## CaSi2H4I2 [C2/m]
r²SCAN with spin-orbit coupling results
valence-band-edge spin splitting calculated with r²SCAN: 0.000 meV
r2SCAN Rashba coefficient αR at the valence band maximum: 0.00 eV Å
r2SCAN spin splitting at the conduction band minimum: 0.000 meV
r²SCAN conduction-band-edge Rashba constant: 0.00 eV Å
valley splitting energy at the top of the valence band with the r2SCAN meta-GGA: 0.000 meV

## NiGa [P213]
r2SCAN results
mass density: 8.72 g/cm³
energy above the convex hull of competing phases: 7 meV/atom
atomisation energy per atom: 4.14 eV atom⁻¹
DOS at the Fermi level: 0.34 per eV per atom

## Ga2AlBN4 [P-42m]
PBEsol results
conduction-band effective mass: 0.29 mₑ

## LiIr [R3m]
r2SCAN results
magnetic moment: 0.00 Bohr magnetons per atom